Calculated properties

* TiPdGe (space group P-62m), +2.4% biaxial strain in the (0001) plane: rSCAN electronic density of states near the Fermi level (within about 0.2 eV) 0.364 states/eV per atom
* C₂MnW (space group P6₃/mmc, no. 194), on the lattice of MnWN2: r2SCAN meta-GGA (remark: doubtful) spin polarization P close to the Fermi level 88.58 %, orbital moment of the most magnetic element -0.009 μ_B
* Co₂K₂Na₄O₅ (space group P4₂/mnm, no. 136): derived from the RPA on the spins' coupling (on r2SCAN+U's orbitals) RPA energy of the ferromagnetic state relative to the most stable antiparallel order 74 meV per magnetic atom
* CsH₄K₃ (space group I4/mmm, no. 139): r2SCAN+rVV10 nearest-neighbour K–H distance 2.70 Å, nearest-neighbour Cs–H distance 2.93 Å
* B₆O₁₆Si₂Sr₃ (space group P1̄, no. 2): HSE06 hybrid DFT theoretical E_gap 7.67 eV
* Ag₂AuNi (space group P4/mmm, no. 123), at 6 GPa: HISS+SOC theoretical E_gap 0.00 eV
* CuEuIn₄ (space group Cmcm, no. 63): r2SCAN meta-GGA Eu 5d electron count per atom (filled states) 1.8, centre of gravity of the occupied Eu 5d states with respect to the Fermi energy -2.81 eV, Eu 4f electron count per atom (filled states) 6.9, centre of gravity of the occupied Eu 4f states with respect to the Fermi energy -0.49 eV, Cu 3d electron count per atom (filled states) 9.7, centre of gravity of the occupied Cu 3d states with respect to the Fermi energy -3.56 eV
* C₃GePb₃Sn (space group Amm2, no. 38): PET-OMat-S (machine-learned potential) ΔHf 1.18 eV per atom
* CdHgMg₂Se₄ (space group I4̄2m, no. 121): r2SCAN and r2SCAN+rVV10 low-frequency dielectric constant 10.1
* Mn₂MoV₃ (space group P4/mmm, no. 123): r2SCAN meta-GGA ΔHf -0.17 eV per atom
* K3TlFe2Cl9 (space group Cm): HSE06 hybrid DFT theoretical direct band gap 1.95 eV, theoretical band-gap energy (incl. SOC) 1.54 eV
* NaLa2IrO6 (space group P21/c): r2SCAN meta-GGA hole band mass in a direction inclined at 8° to [001] 14 m_e, effective mass of holes at 8° to the bc-plane normal 28 m_e
* MgRu₂W (space group P4/mmm, no. 123): r2SCAN meta-GGA (remark: metallic, and in good metals electrons carry most of the heat) κe (Wiedemann–Franz, 300 K) 48 W/m-K, B/G 1.76, longitudinal elastic wave velocity (vl) 5.40 km s⁻¹, transverse acoustic velocity 3.07 km s⁻¹, Debye-averaged speed of sound 3.42 km s⁻¹, ΘD 414 K, minimum lattice thermal conductivity 1.1 W/m-K
* CaNi₂O₅ (space group Pmmn, no. 59), at 300 K: r2SCAN+U 100 × F_cubic/F_harmonic at classical thermal displacements 17, percentage contribution of four-phonon processes to the scattering of heat-carrying phonons 10, off-diagonal contribution to lattice thermal conductivity in percent 3
* Sc3VC3 (space group Cmcm): r2SCAN meta-GGA 44 component of the elastic stiffness tensor in Voigt notation 84.1 GPa, 55 component of the elastic stiffness tensor in Voigt notation 80.3 GPa, 66 component of the elastic stiffness tensor in Voigt notation 100 GPa
* BiC₂NiSc₄ (space group P6̄m2, no. 187): r2SCAN meta-GGA centre of gravity of the occupied Bi 6s states with respect to the Fermi energy -11.41 eV, Bi 6p electron count per atom (filled states) 3.6, centre of gravity of the occupied Bi 6p states with respect to the Fermi energy -3.20 eV